DFT results

C15 Fe2Ti (Fd-3m, No. 227) | r2SCAN | volume-normalized absorption cross section of a small nanosphere in water (400–700 nm): 13 μm²/μm³ | volume-normalized absorption cross section of a small nanosphere in water (700–1350 nm): 3.3 μm²/μm³
Zn3Rh2Ca (P6/mmm, No. 191) | r2SCAN | volume-normalized absorption cross section of a small nanosphere in water (400–700 nm): 24 μm²/μm³ | volume-normalized absorption cross section of a small nanosphere in water (700–1350 nm): 3.9 μm²/μm³
AlTa4GeC2 (P-6m2, No. 187) | r2SCAN | volume-normalized absorption cross section of a small nanosphere in water (400–700 nm): 14 μm²/μm³ | volume-normalized absorption cross section of a small nanosphere in water (700–1350 nm): 4.9 μm²/μm³
BiAu5 (Cmmm, No. 65) | r2SCAN | volume-normalized absorption cross section of a small nanosphere in water (400–700 nm): 17 μm²/μm³ | volume-normalized absorption cross section of a small nanosphere in water (700–1350 nm): 3.4 μm²/μm³
NiBa2O4 (I4/mmm, No. 139) | r²SCAN+U | volume-normalized absorption cross section of a small nanosphere in water (400–700 nm): 21 μm²/μm³ | volume-normalized absorption cross section of a small nanosphere in water (700–1350 nm): 15 μm²/μm³
CaCrFeC2 (I-4m2) | r2SCAN | volume-normalized absorption cross section of a small nanosphere in water (400–700 nm): 19 μm²/μm³ | volume-normalized absorption cross section of a small nanosphere in water (700–1350 nm): 8.1 μm²/μm³
Ni2P (Pnma, No. 62) | r2SCAN | volume-normalized absorption cross section of a small nanosphere in water (400–700 nm): 17 μm²/μm³ | volume-normalized absorption cross section of a small nanosphere in water (700–1350 nm): 6.2 μm²/μm³
ErS2 (P4/nmm, No. 129) | r2SCAN | volume-normalized absorption cross section of a small nanosphere in water (400–700 nm): 32 μm²/μm³ | volume-normalized absorption cross section of a small nanosphere in water (700–1350 nm): 2.1 μm²/μm³
Zn4Pt2Y3 (C2/m, No. 12) | r2SCAN | volume-normalized absorption cross section of a small nanosphere in water (400–700 nm): 29 μm²/μm³ | volume-normalized absorption cross section of a small nanosphere in water (700–1350 nm): 4.5 μm²/μm³
SrSb2 (Pnma, No. 62) | r²SCAN+rVV10 | volume-normalized absorption cross section of a small nanosphere in water (400–700 nm): 9.2 μm²/μm³ | volume-normalized absorption cross section of a small nanosphere in water (700–1350 nm): 2.9 μm²/μm³
NiTa4Ge (I422, No. 97) | r2SCAN | volume-normalized absorption cross section of a small nanosphere in water (400–700 nm): 12 μm²/μm³ | volume-normalized absorption cross section of a small nanosphere in water (700–1350 nm): 4.8 μm²/μm³
Mn3TlS6 (P-3m1, No. 164) | r²SCAN+rVV10 | volume-normalized absorption cross section of a small nanosphere in water (400–700 nm): 15 μm²/μm³ | volume-normalized absorption cross section of a small nanosphere in water (700–1350 nm): 6.4 μm²/μm³
Ba2Pt6GaSn (C2/m) | r2SCAN | volume-normalized absorption cross section of a small nanosphere in water (400–700 nm): 16 μm²/μm³ | volume-normalized absorption cross section of a small nanosphere in water (700–1350 nm): 5.8 μm²/μm³
ZnCaSr2N (P4/mmm, No. 123) | r²SCAN+rVV10 | volume-normalized absorption cross section of a small nanosphere in water (400–700 nm): 18 μm²/μm³ | volume-normalized absorption cross section of a small nanosphere in water (700–1350 nm): 16 μm²/μm³
TiN (P63/mmc, No. 194) | r2SCAN | volume-normalized absorption cross section of a small nanosphere in water (400–700 nm): 33 μm²/μm³ | volume-normalized absorption cross section of a small nanosphere in water (700–1350 nm): 7.2 μm²/μm³
In2CoLa6 (C2/m, No. 12) | r2SCAN | volume-normalized absorption cross section of a small nanosphere in water (400–700 nm): 17 μm²/μm³ | volume-normalized absorption cross section of a small nanosphere in water (700–1350 nm): 4.9 μm²/μm³
LaNi2Si2 (I4/mmm) | r2SCAN | volume-normalized absorption cross section of a small nanosphere in water (400–700 nm): 18 μm²/μm³ | volume-normalized absorption cross section of a small nanosphere in water (700–1350 nm): 11 μm²/μm³
SrAu2Ga2 (P4/nmm) | r2SCAN | volume-normalized absorption cross section of a small nanosphere in water (400–700 nm): 22 μm²/μm³ | volume-normalized absorption cross section of a small nanosphere in water (700–1350 nm): 4.4 μm²/μm³
Ca5Ag2Zn (I4/mcm) | r2SCAN | volume-normalized absorption cross section of a small nanosphere in water (400–700 nm): 52 μm²/μm³ | volume-normalized absorption cross section of a small nanosphere in water (700–1350 nm): 4.4 μm²/μm³
Fe2LaSi2 (I4/mmm, No. 139) | r2SCAN | volume-normalized absorption cross section of a small nanosphere in water (400–700 nm): 15 μm²/μm³ | volume-normalized absorption cross section of a small nanosphere in water (700–1350 nm): 5.7 μm²/μm³
TiNb2Ge2 (P4/mbm) | r2SCAN | volume-normalized absorption cross section of a small nanosphere in water (400–700 nm): 13 μm²/μm³ | volume-normalized absorption cross section of a small nanosphere in water (700–1350 nm): 4.4 μm²/μm³
BiAu2Y5 (I4/mcm, No. 140) | r2SCAN | volume-normalized absorption cross section of a small nanosphere in water (400–700 nm): 22 μm²/μm³ | volume-normalized absorption cross section of a small nanosphere in water (700–1350 nm): 6.9 μm²/μm³
Ga2Pd2MgCa (P-3m1, No. 164) | r2SCAN | volume-normalized absorption cross section of a small nanosphere in water (400–700 nm): 33 μm²/μm³ | volume-normalized absorption cross section of a small nanosphere in water (700–1350 nm): 3.3 μm²/μm³
α-Al3Dy | r2SCAN | volume-normalized absorption cross section of a small nanosphere in water (400–700 nm): 10 μm²/μm³ | volume-normalized absorption cross section of a small nanosphere in water (700–1350 nm): 4.0 μm²/μm³